- tetragonal Ag2 Ni3 Zn1 in P4/mmm: DFT (r2SCAN) unit-cell volume 78.03 Å³, number of formula units Z 1
- Ti3Pd3Si2Ge in P-6: DFT-PBEsol volume of the unit cell 132.5 Å³, number of atoms in the cell 9
- L10 NiCu in P4/mmm: EAM (force field) cell volume 22.68 Å³, number of atoms in the cell 2, volume per atom 11.34 Å³
- TiVC2 in P4/mmm: MACE-MPA-0 (machine-learned potential) conventional cell volume (Z = 1) 37.94 Å³, volume per atom 9.484 Å³
- trigonal Hf1 Pt1 S1 Se3 in P3m1: PBEsol+D3(BJ)-ATM unit cell volume (Z = 1) 123.9 Å³
- rhombohedral As2 Ga4 N1 P1 in R3m: DFT (LDA) cell volume V (hexagonal axes, Z = 3) 449.7 Å³, volume per atom 18.74 Å³
- tetragonal Ag1 Au1 Hf8 Rh2 in I4/mmm: DFT (r2SCAN) volume of the unit cell (24 atoms) 468.6 Å³
- ScZr2NbN4 in P63/mmc: DFT (r2SCAN) cell volume 183.8 Å³, number of formula units Z 2
- Cs2Hg3I8 in Cm: AM05 (remark: it relaxed far from the starting structure) unit-cell volume (Z = 2) 1377 Å³, volume per atom 52.95 Å³
- tetragonal B2 Co5 Nb3 in P4/mbm: DFT (r2SCAN) cell volume V 231.6 Å³, number of atoms in the cell 20, volume per atom 11.58 Å³
- ZrCrN2 in P4/mmm: DFT-PBEsol unit cell volume (Z = 1) 42.17 Å³
- monoclinic Ga2 S1 Se1 Te1 in Cc: DFT-PBEsol cell volume (20 atoms) 531.8 Å³
- hexagonal As1 C2 In1 Ta4 in P-6m2: DFT-PBEsol unit cell volume 117.1 Å³, number of atoms in the cell 8, volume per atom 14.64 Å³
- tetragonal Ag1 In1 S4 Zn2 in I-42m: WC cell volume V 349.9 Å³, number of formula units Z 2, volume per atom 21.87 Å³
- tetragonal Cu1 Hf1 Zr1 in P4/nmm: DFT (r2SCAN) cell volume (6 atoms) 113.5 Å³
- trigonal C2 Sn2 Ti3 in P-3m1: DFT-PBE unit cell volume 106.8 Å³, number of formula units Z 1